First-principles data

In0.0625Al0.6875Ga0.25N–AlGaN (Al content 31.25%) heterointerface on a (0001) GaN substrate
functional: HSE06 with spin–orbit coupling
remark: this method failed a lab check: barrier for holes
hole barrier from the first layer into the second: -0.162 eV

GaCrWO6 (No. 102)
functional: r²SCAN+U
rms displacement along one axis at 0 K (Ga): 0.036 Å
rms displacement along one axis at 0 K (Cr): 0.035 Å
rms displacement along one axis at 0 K (W): 0.026 Å
rms displacement along one axis at 0 K (O): 0.051 Å

Li(O2)4 (No. 166), (21-31) face, 2 O termination above 2 O and, on the other side, 2 O termination above Li
functional: r²SCAN+rVV10
mean surface energy: 0.29 J/m²
mean tensile surface stress averaged over directions: -0.1 N/m

CaMg14CrO16 (Pmmm)
functional: r²SCAN+U
electron mass (along a): 1.0 m_e
electron mass (along c): 4.0 m_e
electron mass (along b): 15 m_e

SrYAgSe3 (No. 63), p-type transport
functional: HSE06 with spin–orbit coupling
Seebeck coefficient at 300 K (doping 1e+18 per cm³): 440 μV/K
Seebeck coefficient at 300 K (doping 1e+19 per cm³): 252 μV/K
Seebeck coefficient at 300 K (doping 1e+20 per cm³): 117 μV/K
Seebeck coefficient at 300 K (doping 1e+21 per cm³): 36 μV/K

MgCdSe2 (No. 160), p-type transport
functional: HSE06 with spin–orbit coupling
Seebeck coefficient at 300 K (doping 1e+18 per cm³): 467 μV/K
Seebeck coefficient at 300 K (doping 1e+19 per cm³): 277 μV/K
Seebeck coefficient at 300 K (doping 1e+20 per cm³): 132 μV/K
Seebeck coefficient at 300 K (doping 1e+21 per cm³): 44 μV/K

tetragonal MgF2(100) on zircon-type NbBO4(110), fit 2
functional: r²SCAN+rVV10
work of separation: 1.50 J/m²
shortest distance across: 1.95 Å
interface dipole: -0.329 eV

MgNi3Si6 (No. 166)
functional: DFT-r2SCAN
colour CIELAB (L*): 73
colour CIELAB (a*): -1
colour CIELAB (b*): -2
colour CIELAB (C*): 2